First-principles data

TiTa2C3 [P-3m1], double counting: fixed, bands: r2scan, kelvin: 600
functional: r²SCAN+DMFT at 600 K with a fixed double counting, paramagnetic
E_g (DMFT, paramagnetic): 0.0 eV
mass enhancement m*/m from DFT+DMFT: 1.03
electronic specific heat coefficient γ per formula unit from dynamical mean-field theory: 4.1 mJ/(mol K²)
DMFT local moment m_loc on long timescales: 0.09 μ_B
equal-time local moment from DMFT: 1.485 μ_B

Mn3Te4 [C2/m], double counting: fixed, bands: pbesol, kelvin: 600
functional: PBEsol+DMFT at 600 K with a fixed double counting, paramagnetic
E_g (DMFT, paramagnetic): 0.0 eV
largest long-time local moment (z component, paramagnetic DMFT): 3.89 μ_B
maximum DMFT instantaneous local moment √⟨m_z²⟩: 4.00 μ_B